formula & symmetry & method & result \\
\hline
Sr2InTaO6 & I4/m & MACE-MPA-0 (machine-learned potential) & cell volume 278.1 Å³; number of atoms in the cell 20 \\
Cs2Zn3N2Te & P6/mmm & DFT (LDA) & cell volume (Z = 1) 222.0 Å³ \\
LiGaSi2O6 clinopyroxene & C2/c & hybrid DFT (HSE06) & cell volume (Z = 4) 408.8 Å³ \\
CaCO3·5H2O & Cc & r2SCAN+rVV10 & cell volume 711.2 Å³; number of atoms in the cell 80; volume per atom 8.890 Å³ \\
ordered Zr0.5Ti0.5As & P6_3mc & hybrid DFT (HSE06) & cell volume 148.2 Å³; number of atoms in the cell 8 \\
Ti7O8N3 & C2/m & DFT (r2SCAN) & cell volume (Z = 2) 386.6 Å³ \\
KLaSn2Se6 & P4/mmm & PET-OMAD-S (machine-learned potential) & cell volume 290.6 Å³; number of formula units Z 1 \\
RhIrNi2Al4 & Pmm2 & MS-B86bl & cell volume (Z = 1) 101.8 Å³ \\